Computed values

Within HSE06 hybrid DFT, α-molybdenum disilicide is found to have a conventional cell volume of 79.26 Å³, a number of atoms in the cell of 6 and a volume per atom of 13.21 Å³. Within GGA-PBEsol, CeCo9Si4 (I4/mcm) is found to have a conventional cell volume (Z = 4) of 656.3 Å³. Within r²SCAN+D3(BJ)-ATM+SOC, C12H24N2Te2 (P-1) is found to have a conventional cell volume (Z = 1) of 400.8 Å³. Ti2SnS3Se3 (P3m1) was studied in r²SCAN+rVV10, where its conventional cell volume (9 atoms) equals 198.5 Å³ and its volume per atom equals 22.05 Å³. Within PET-OMAD-S+D3(BJ) (machine-learned potential), CsAgCaH4 (I4mm) (remark: doubtful: it relaxed to a cell whose proportions differ from the given one's by over 8%) is found to have a conventional cell volume of 231.4 Å³, a number of formula units Z of 2 and a volume per atom of 16.53 Å³. In2GaBBi2Sb2 (Pmm2) was studied in PET-OMAD-S (machine-learned potential), where its conventional cell volume (8 atoms) equals 238.0 Å³ and its volume per atom equals 29.75 Å³. Within r²SCAN+rVV10, Mg3GeSbN5 (P21) is found to have a conventional cell volume of 254.0 Å³ and a number of formula units Z of 2. LiMnIrO6 (P-31c) was studied in GGA-PBEsol (remark: doubtful), where its conventional cell volume (18 atoms) equals 189.7 Å³.